Calculated properties

formula, space group, functional, unit cell volume (24 atoms) [Å³], volume per atom [Å³]
CsHgScTe3, Cmcm, r2SCAN+rVV10, 834.7, 34.78